We ran r²SCAN with spin–orbit coupling on rhombohedral ordered Mg0.5Zn0.5O [R-3m] and found that its SOC-induced valence-band spin splitting is 0.00 meV, its α (VB spin splitting) is 0.00 eV Å, its energy separation of the spin-split conduction bands is 0.00 meV and its conduction-band spin-splitting coefficient α is 0.00 eV Å.

We ran r²SCAN on a neutral sulfur monovacancy (4-fold site) in tetragonal Hf4AuS8 [I-4m2] (supercell of 26 atoms) and found that its average DOS within approximately ±0.4 eV of the Fermi level is 0.312 states/eV per atom.

We ran r²SCAN on Sn-119 Moessbauer spectrometry of tetragonal Sr2Au4Sn3Sb [P-4m2] and found that its average isomer shift relative to CaSnO3 or SnO2 is 2.04 mm/s.

When the (101) surface of tetragonal Sr2FeMoO6 [I4/m] (Fe termination above O) is calculated with r²SCAN, the electron work function is 3.4 eV.